monoclinic SrLaMgTaO$_6$ (Pc), Va$_{\mathrm{O}}$ defect, on the 2a site, fractional coordinates 0.0, 0.48, 0.79 by DD-RSH-CAM → charge-state transition level (2+/+) referenced to the VBM 4.41 eV, charge-state transition level (2+/+) under the CBM 2.78 eV, charge-state transition level (+/0) referenced to the VBM 5.17 eV, charge-state transition level (+/0) under the CBM 2.01 eV, charge-state transition level (0/−) referenced to the VBM 5.92 eV, charge-state transition level (0/−) under the CBM 1.26 eV
amorphous Y2O3, Lu on Y's site, mean over sites by r²SCAN (remark: the same calculation in HSE06 failed its lab check; a learned potential made the glass) → charge-state transition level (+/0) referenced to the VBM 0.15 eV, charge-state transition level (0/−) referenced to the VBM 3.94 eV
rhombohedral CaGa$_2$As$_2$ (R$\bar{3}$m), H$_{\mathrm{i}}$ defect by DD-RSH-CAM → charge-state transition level (0/−) referenced to the VBM 0.00 eV, charge-state transition level (0/−) under the CBM 0.38 eV
chalcopyrite zinc germanium arsenide (I$\bar{4}$2d), As$_{\mathrm{Ge}}$ defect by r²SCAN with HSE06 band edges → charge-state transition level (+/0) referenced to the VBM 0.78 eV, charge-state transition level (+/0) under the CBM 0.26 eV
rhombohedral Sb$_2$Te$_2$S (R$\bar{3}$m), F$_{\mathrm{S}}$ defect by r²SCAN+rVV10 with HSE06 band edges → charge-state transition level (+/0) referenced to the VBM 0.46 eV, charge-state transition level (+/0) under the CBM 0.00 eV
HfO2 (Pca21), Sc on Hf's site next to a vacancy of O by PBE0 → charge-state transition level (2+/+) referenced to the VBM 0.78 eV, charge-state transition level (+/0) referenced to the VBM 4.47 eV, charge-state transition level (0/−) referenced to the VBM 4.71 eV, charge-state transition level (−/3−) referenced to the VBM 5.95 eV
cubic gallium arsenide, O$_{\mathrm{As}}$-Ga$_{\mathrm{As}}$ pair by HSE → charge-state transition level (+/0) referenced to the VBM 0.29 eV, charge-state transition level (+/0) under the CBM 1.06 eV, charge-state transition level (0/−) referenced to the VBM 0.49 eV, charge-state transition level (0/−) under the CBM 0.86 eV
rhombohedral Y$_3$InO$_6$ (R$\bar{3}$), Y$_{\mathrm{i}}$ defect by r²SCAN with HSE06 band edges (remark: further charges may be stable) → charge-state transition level (3+/+) referenced to the VBM 2.94 eV, charge-state transition level (3+/+) under the CBM 2.26 eV
monoclinic SiSeS (C2/m), Al$_{\mathrm{Si}}$ defect by r²SCAN+rVV10 with HSE06 band edges (remark: further charges may be stable) → charge-state transition level (0/−) referenced to the VBM 1.04 eV, charge-state transition level (0/−) under the CBM 2.10 eV
cubic ordered Mg$_{0.25}$Cd$_{0.75}$S (P$\bar{4}$3m), Er$_{\mathrm{Cd}}$ defect by HSE (remark: 4f levels left out) → charge-state transition level (+/0) referenced to the VBM 2.65 eV, charge-state transition level (+/0) under the CBM 0.04 eV
alpha-alumina (R$\bar{3}$c), Y$_{\mathrm{Al}}$-La$_{\mathrm{Al}}$ pair by PBE0 (remark: some electrons of La_Al–Y_Al(-2) may be the host's own) → charge-state transition level (−/2−) referenced to the VBM 8.40 eV
monoclinic Li$_4$SeO$_5$ (C2/c), O$_{\mathrm{i}}$ defect by r²SCAN with HSE06 band edges → charge-state transition level (2+/+) referenced to the VBM 0.34 eV, charge-state transition level (2+/+) under the CBM 4.47 eV, charge-state transition level (+/0) referenced to the VBM 1.50 eV, charge-state transition level (+/0) under the CBM 3.31 eV, charge-state transition level (0/−) referenced to the VBM 2.92 eV, charge-state transition level (0/−) under the CBM 1.88 eV
BaCu2GeS4 (P3121), Ge on Cu's site by r²SCAN with HSE06 band edges → charge-state transition level (+/0) referenced to the VBM 1.52 eV, charge-state transition level (+/0) under the CBM 0.87 eV, charge-state transition level (0/−) referenced to the VBM 2.16 eV, charge-state transition level (0/−) under the CBM 0.22 eV
tetragonal MgZrN$_2$ (I4$_1$/amd), Zr$_{\mathrm{Mg}}$ defect by DD-RSH-CAM (remark: further charges may be stable) → charge-state transition level (2+/+) referenced to the VBM 1.75 eV, charge-state transition level (2+/+) under the CBM 0.00 eV, charge-state transition level (+/0) referenced to the VBM 1.75 eV, charge-state transition level (+/0) under the CBM 0.00 eV
amorphous Al$_{25}$Hf$_{12.5}$O$_{62.5}$, In$_{\mathrm{Al}}$ defect, mean value for the sites sampled by HSE (remark: this method failed its lab check; a learned potential made the glass) → charge-state transition level (0/−) referenced to the VBM 5.04 eV, charge-state transition level (0/−) under the CBM 0.69 eV, charge-state transition level (−/2−) referenced to the VBM 3.99 eV, charge-state transition level (−/2−) under the CBM 1.74 eV, charge-state transition level (0/2−) referenced to the VBM 4.51 eV, charge-state transition level (0/2−) under the CBM 1.22 eV
wurtsalt ZnZrN$_2$, Al$_{\mathrm{Zn}}$ defect by r²SCAN with HSE06 band edges → charge-state transition level (+/0) referenced to the VBM 3.19 eV, charge-state transition level (+/0) under the CBM 0.02 eV
monoclinic C$_{10}$H$_{14}$N$_8$O$_4$S$_2$ (P2$_1$/c), Va$_{\mathrm{H}}$ defect, on the 4e position, fractional coordinates 0.43, 0.11, 0.42 by DD-RSH-CAM → charge-state transition level (2+/+) referenced to the VBM 0.15 eV, charge-state transition level (2+/+) under the CBM 6.87 eV, charge-state transition level (+/0) referenced to the VBM 1.37 eV, charge-state transition level (+/0) under the CBM 5.64 eV, charge-state transition level (0/−) referenced to the VBM 3.85 eV, charge-state transition level (0/−) under the CBM 3.17 eV
amorphous In$_{40}$O$_{60}$, C$_{\mathrm{O}}$ defect, mean value for the sites sampled by r²SCAN (remark: the same calculation in HSE06 failed its lab check; a learned potential made the glass) → charge-state transition level (−/2−) referenced to the VBM 1.90 eV
orthorhombic K$_3$ErSi$_3$O$_8$(OH)$_2$ (Pnma), Va$_{\mathrm{H}}$ defect by r²SCAN with HSE06 band edges (remark: 4f levels left out) → charge-state transition level (0/−) referenced to the VBM 1.94 eV, charge-state transition level (0/−) under the CBM 4.59 eV
trigonal BiSnSbO$_6$ (P312), Va$_{\mathrm{Sb}}$ defect by HSE (remark: further charges may be stable) → charge-state transition level (0/−) referenced to the VBM 0.53 eV, charge-state transition level (0/−) under the CBM 2.91 eV, charge-state transition level (−/2−) referenced to the VBM 1.04 eV, charge-state transition level (−/2−) under the CBM 2.41 eV, charge-state transition level (2−/3−) referenced to the VBM 1.23 eV, charge-state transition level (2−/3−) under the CBM 2.22 eV
amorphous SiO2, Pd on Si's site, mean over sites by HSE (remark: this method failed its lab check; a learned potential made the glass; HSE06 spreads holes too much in silica) → charge-state transition level (+/0) referenced to the VBM 0.88 eV, charge-state transition level (+/0) under the CBM 6.62 eV, charge-state transition level (0/−) referenced to the VBM 2.82 eV, charge-state transition level (0/−) under the CBM 4.67 eV, charge-state transition level (−/2−) referenced to the VBM 5.10 eV, charge-state transition level (−/2−) under the CBM 2.39 eV
orthorhombic perovskite yttrium cobaltite, substitutional vanadium impurity at the Co site by r²SCAN with HSE06 band edges → charge-state transition level (2+/+) referenced to the VBM 1.67 eV, charge-state transition level (2+/+) under the CBM 1.50 eV, charge-state transition level (+/0) referenced to the VBM 2.31 eV, charge-state transition level (+/0) under the CBM 0.86 eV, charge-state transition level (0/−) referenced to the VBM 2.61 eV, charge-state transition level (0/−) under the CBM 0.56 eV
brannerite-type magnesium metavanadate (C2/m), Cl$_{\mathrm{O}}$ defect, 4i site at (0.35, 0, 0.89) by r²SCAN with HSE06 band edges → charge-state transition level (+/0) referenced to the VBM 2.65 eV, charge-state transition level (+/0) under the CBM 1.50 eV
Sr2ScTaO6 (P21/c), Li on Sr's site by DD-RSH-CAM → charge-state transition level (+/0) referenced to the VBM 1.55 eV, charge-state transition level (+/0) under the CBM 4.88 eV, charge-state transition level (0/−) referenced to the VBM 1.73 eV, charge-state transition level (0/−) under the CBM 4.70 eV